First-principles data

| crystal | symmetry | system | theory | remark | result |
|---|---|---|---|---|---|
| quartz (SiO2) | P3221, no. 154 | substitutional Mg on the Si site adjacent to an O vacancy | PBE0 | the host may rearrange around Mg_Si(0) | pairing energy (> 0 is attractive) for (Mg_Si-V_O)^{0} from Mg_Si^{0} + V_O^{0} 5.63 eV |
| YGe3 | Cmcm, no. 63 | (111) slab | DFT (r2SCAN) | - | WF 3.74 eV |
| Bi2Ge3O9 | P63/m, no. 176 | substitutional Co on the Ge site | r²SCAN, against HSE06's band edges | - | donor level below the CBM 4.12 eV |
| CuIn3Se5 | P1, no. 1 | - | r²SCAN+rVV10 | - | ratio of bulk to shear moduli (K/G) 2.04; longitudinal sound velocity vL 3.37 km/s; transverse wave speed cT 1.83 km/s; mean sound velocity vm 2.04 km/s; Debye characteristic temperature 204 K; minimum lattice thermal conductivity κ_min 0.44 W/mK |